cubic YMgIr4 in #216; DFT-r2SCAN; average Bader charge of Y: 1.78 e; average Bader charge of Mg: 1.65 e; average Bader charge of Ir: -0.86 e
MgRuIr2Ga4 in R-3m; DFT-r2SCAN; average Bader charge of Mg: 1.64 e; average Bader charge of Ru: -0.47 e; average Bader charge of Ir: -1.54 e; average Bader charge of Ga: 0.48 e
orthorhombic Ta4W3Ru in #47; DFT-r2SCAN; average Bader charge of Ta: 0.84 e; average Bader charge of W: -0.70 e; average Bader charge of Ru: -1.27 e
tetragonal MgPt in #123; DFT-r2SCAN; average Bader charge of Mg: 1.62 e; average Bader charge of Pt: -1.62 e